Calculated properties

K$_2$Ca$_2$BiAs (P4mm, no. 99) by PBEsol -> unit cell volume 216.2 Å³, number of atoms in the cell 6, volume per atom 36.03 Å³
YRh$_3$Ga (Pm-3m, no. 221) by PBEsol -> unit cell volume (5 atoms) 91.69 Å³
MnNi$_4$ (Cmmm, no. 65) by r2SCAN -> unit cell volume 221.0 Å³, number of formula units Z 4
Zr$_2$NiAsP (P6$_3$/mmc, no. 194) by PBEsol -> unit cell volume 163.4 Å³, number of atoms in the cell 10
Ti$_2$CrRh (P4/mmm, no. 123) by r²SCAN+rVV10 -> unit cell volume 55.94 Å³, number of atoms in the cell 4, volume per atom 13.99 Å³
Na2O (Fm-3m) by PBEsol -> unit cell volume 170.0 Å³, number of atoms in the cell 12
Nb3Mo5 (Cmmm) by PET-MAD-S 1.6 (machine-learned potential) -> unit cell volume (16 atoms) 264.5 Å³
WTiO4 (Pmn21) by CHGNet 0.3.0 (machine-learned potential) (remark: doubtful: it relaxed to a cell whose proportions differ from the given one's by over 8%) -> unit cell volume (12 atoms) 138.4 Å³, volume per atom 11.54 Å³
Co$_3$Ni$_4$Cu$_3$ (P3m1, no. 156) by EAM (force field) -> unit cell volume (Z = 1) 113.2 Å³, volume per atom 11.32 Å³
TaP (P-6m2) by PBE -> unit cell volume 31.86 Å³, number of atoms in the cell 2, volume per atom 15.93 Å³
ZnSc$_2$O (R-3m, no. 166) by SevenNet-l3i5 (machine-learned potential) (remark: doubtful: it relaxed to a cell whose proportions differ from the given one's by over 8%) -> unit cell volume (hexagonal axes) 194.0 Å³, number of formula units Z 3
ordered Ba$_{0.5}$Ca$_{2.5}$IrO$_6$ (P1, no. 1) by PBEsol -> unit cell volume 287.2 Å³, number of atoms in the cell 20, volume per atom 14.36 Å³